Calculated properties

As2CuO8Zn2 (space group P-1) by r²SCAN -> net moment 0.00 μB/formula unit
LiMn3Te4 (space group P-43m) by r²SCAN -> total magnetic moment 14.0 μB/formula unit
Ta3AlB8 (space group P6/mmm) by r²SCAN -> net magnetic moment 0.00 μB per formula unit
HgIn2S4 (space group Fd-3m) by r²SCAN+rVV10 -> net magnetic moment 0.00 μB per formula unit
AsC2Na3 (space group R-3m) by r²SCAN -> net moment 0.00 μB per formula unit
NbO6Pb2Ti (space group P4/mmm) by PBE (remark: doubtful) -> net magnetic moment 0.28 μB per formula unit
Ni3SiZn2 (space group P-3m1) by r²SCAN -> magnetic moment 0.00 μB/formula unit
LiNa2O4P (space group I-4) by r²SCAN+rVV10 -> total magnetic moment 0.00 μB per formula unit
CoCrH6 (space group R-3) by SOGGA11 (remark: another spin order may be lower) -> net magnetic moment 3.00 μB per formula unit
Ag3F4FeO (space group Pc) by r²SCAN+U -> total magnetic moment per formula unit 0.00 μB
Au2PtTi3 (space group P4/mmm) by OFR2 (remark: another spin order may be lower) -> magnetic moment 2.49 μB/formula unit
SrRu2O6 (space group P-31m) by r²SCAN+rVV10 -> net moment 0.00 μB/formula unit
Cr2Co3Ir3 (space group Fmmm) by PBEsol+SOC (remark: doubtful) -> total spin moment 0.07 μB per formula unit
Ba2FeLi (space group R3m) by r²SCAN -> total spin moment per formula unit 0.00 μB
AlO6Sr2Ta (space group P63mc) by HSE06 -> net magnetic moment 0.00 μB/formula unit
K3P5Ru4 (space group C2/m) by r²SCAN+rVV10 -> total spin moment per formula unit 0.00 μB
AlInS3 (space group P61) by HSE06 -> magnetic moment 0.00 μB per formula unit
Br8Co2CsRb (space group P-1) by r²SCAN+U+rVV10 -> net moment 0.00 μB/formula unit
H6K2NiO6 (space group R-3) by PBE -> magnetic moment 0.00 μB/formula unit
B2 MnPt by PBEsol (remark: not the ground state) -> total magnetic moment 4.39 μB/formula unit
Cd(SeCN)2 (space group P21/c) by r²SCAN -> magnetic moment per formula unit 0.00 μB
Al2Ga2Hf3Ti5 (space group P-3m1) by r²SCAN -> magnetic moment 0.00 μB/formula unit
Cs3KEu4Mo8O32 (space group P1) by HSE06 (remark: the magnetic order is undecided) -> total spin moment 12.0 μB per formula unit
F6KNiRb2 (space group P-1) by r²SCAN (remark: another spin order may be lower) -> total spin moment per formula unit 3.0 μB